DFT results

Crystal  Symmetry  Theory  Result
hexagonal YAuSi  P63/mmc  DFT-r2SCAN  maximum ρλ over the transport axes 21.4 ×10⁻¹⁶ Ω m²
tetragonal Ta2Co2RuIrZn2  P-4m2  DFT-r2SCAN  maximum ρλ over the transport axes 23.1 ×10⁻¹⁶ Ω m²; spin polarisation of the current 6 %
tetragonal LaSc2Zr  P4/mmm  DFT-r2SCAN  maximum ρλ over the transport axes 46.9 ×10⁻¹⁶ Ω m²
monoclinic La6GeSe3S2  C2/m  r²SCAN+rVV10  maximum ρλ over the transport axes 29.6 ×10⁻¹⁶ Ω m²
rhombohedral Zr2Co3Sn2  R3m  DFT-r2SCAN  maximum ρλ over the transport axes 30.8 ×10⁻¹⁶ Ω m²
orthorhombic HfPt6Cu5  Cmmm  DFT-r2SCAN  maximum ρλ over the transport axes 14.5 ×10⁻¹⁶ Ω m²
monoclinic Ca8Bi3Sb3  C2  r²SCAN+rVV10  maximum ρλ over the transport axes 45.4 ×10⁻¹⁶ Ω m²
Sc5Zn2Ga5  Immm  DFT-r2SCAN  maximum ρλ over the transport axes 33.3 ×10⁻¹⁶ Ω m²